Calculated properties

At the SCAN level, NbW2CN2 (#38) (-2% strain applied along the [100] axis) shows a density of states within about 0.2 eV of the Fermi level of 0.300 states/eV per atom.
According to r2SCAN+rVV10 shifted to the HSE06 gap, La4N2Se3 (C2/c) has a refractive index at long wavelengths of 2.57, an electronic permittivity of 6.62, a refractive index at 589 nm of 2.77, a birefringence at long wavelengths of 0.062, a birefringence at 589 nm of 0.091 and an onset of direct absorption at 1 per μm of 2.56 eV.
According to r2SCAN+rVV10, YScTe2 (#164) has a field gradient Vzz (Te) of 4.14 ×10²¹ V/m² and a field gradient's asymmetry (Te) of 0.00.
According to DFT-r2SCAN, VW2Mo (#216) has an interband ε2 (0.5 eV) of 32, an interband ε2 (0.75 eV) of 31, an interband ε2 (1 eV) of 37, an interband ε2 (1.25 eV) of 35, an interband ε2 (1.5 eV) of 32 and an interband ε2 (2 eV) of 25.
At the DFT-HSE06 level, a complex of an Al-for-Si substitution and a Ge-for-Si substitution (Al_Si–Ge_Si) in beta-silicon nitride (#176) shows a binding energy (positive if they attract) (Fermi level at the valence band's top) of -0.06 eV, a binding energy (positive if they attract) (Fermi level at mid-gap) of -0.05 eV and a binding energy (positive if they attract) (between neutral defects) of -0.06 eV.
According to DFT-r2SCAN, Ca2Ni4SbAs3 (#115) has a wavelength (dip in reflectance) of 480 nm and a reflectance (dip in reflectance) of 29 %.
At the PET-OMat-S+D3(BJ) (machine-learned potential) level, BiAsTe3 (#8) shows a volume of 31 Å³/atom.
According to DD-r2SCANH, Ag substituting for Cu in Be2CuGaSe4 (I-42m) (1 in 4) has a calculated widest gap near the Fermi level of 2.848 eV and a calculated gap between filled and empty levels of 2.848 eV.
According to r2SCAN+rVV10, a (112)-oriented surface of Zn2SeS (#115) has a surface energy of 0.6 J/m2.
At the DFT-HSE06 level, CsInBiH (#156) shows a calculated band gap of 0.5 eV.
According to DFT-r2SCAN, SrRh2Ga2B (#123) has a field gradient Vzz (Sr) of -3.34 ×10²¹ V/m², a field gradient's asymmetry (Sr) of 0.00, a quadrupole coupling size (Sr) of 24.6 MHz, a highest NQR line (Sr) of 4.10 MHz, a field gradient Vzz (Rh) of 5.97 ×10²¹ V/m² and a field gradient's asymmetry (Rh) of 0.29.
At the DFT-r2SCAN level, Ba8RhPd2In (P2/m) shows a magnetic moment of 0.1 μB/atom.
According to DFT-r2SCAN, Li5CaLaTe2 (P4/nmm) has a volume of 26 Å³/atom.
According to DFT-r2SCAN, Y2V4Ga3C3 (#15) has a nearest neighbours (V–C) of 2.01 Å, a nearest neighbours (Y–C) of 2.43 Å and a nearest neighbours (Ga–Ga) of 2.69 Å.
According to DFT-r2SCAN, AlMoSbO6 (#163) has a hole mass (in the ab plane) of 10 m_e and a hole mass (along c) of 11 m_e.
At the DFT-r2SCAN level, Ti12CuSn3 (#47) shows a states at Fermi level with spin-orbit coupling of 0.98 per eV per atom.
According to DFT-r2SCAN, Ta6Mo5Pd (#71) has an absorption of a small sphere in water (400 to 700 nm) of 11 μm²/μm³ and an absorption of a small sphere in water (700 to 1350 nm) of 3.6 μm²/μm³.
At the r2SCAN with HSE06 band edges level, an O-for-N substitution (O_N) in Ga27As26N (#1) (in the growth environment that most promotes this defect) shows a formation energy with Fermi level at valence band top (charge +1) of 0.16 eV and a formation energy with Fermi level at valence band top (charge -1) of 1.77 eV.
At the DFT-r2SCAN level, a (112)-oriented surface of TaNb2B4 (#71) shows a work function of 4.3 eV.
According to BLYP, Rh2AgGe (#221) has a volume of 16 Å³/atom.
At the DFT-PBEsol level, Sr4Ir4TlCdSi2 (#107) shows a lowest optical phonon at the zone centre (negative if imaginary) of 47.39 cm⁻¹.
At the DFT-HSE06 level, matlockite-type barium fluorobromide shows a lattice thermal conductivity in its best direction at 300 K by the Boltzmann equation in HSE06 of 1.97 W/(m K).
According to r2SCAN+rVV10, KAgSn2Br6 (#1) has an electron density of states mass of 1.5 m_e, an effective density of conduction states at 300 K of 4.7e+19 per cm³, a distance to the next conduction band of 0.10 eV, a hole mass of 1.4 m_e, a hole density of states mass of 2.2 m_e and an effective density of valence states at 300 K of 8.4e+19 per cm³.
At the DFT-r2SCAN level, a (0001)-oriented surface of LaMg2Ni9 (#166) (terminated by half a plane of Ni, with Mg beneath) shows a surface energy of 1.9 J/m2.